{"formula": "Eu2CoAl4Si2(001) slab", "sg": "I4/mmm", "xc": "r2SCAN", "remark": "on (001), next to Eu and Si", "activation barrier Ea for dissociative adsorption of H2(g) calculated with the r2SCAN functional [eV]": 0.581, "r²SCAN co-adsorption energy of adjacent H2 fragments [eV]": 0.35, "DFT-r2SCAN transition-state energy for bond cleavage in H2 [eV]": 0.58}
{"formula": "CdBe4Te5", "sg": "I-4m2", "case": "(1110) surface", "xc": "r2SCAN", "remark": "on (1 1 10), next to Be and Te", "activation barrier Ea for dissociative adsorption of H2(g) calculated with the r2SCAN functional [eV]": 1.073, "r²SCAN co-adsorption energy of adjacent H2 fragments [eV]": 1.05, "DFT-r2SCAN transition-state energy for bond cleavage in H2 [eV]": 1.07}